* CsK₂Au₃Sb₂ in R3̄m: AFQMC on cohesion (with the RPA's size correction) AFQMC cohesive energy 2.837 eV per atom, fraction of the cohesive energy due to electron correlation 57 %